With r2SCAN0, we obtain for orthorhombic potassium hafnium oxide (K₂HfO₃) (space group Pmc2₁, No. 26) a computed min. direct gap of 5.36 eV, a theoretical density of 4.34 g/cm^3 and a formation energy with respect to competing phases of 94 meV atom⁻¹.
With r2SCAN+rVV10, we obtain for triclinic RePCl₉ (space group P1̄, No. 2) a computed min. direct gap of 1.70 eV and a computed electronic band gap Eg with SOC included of 1.55 eV.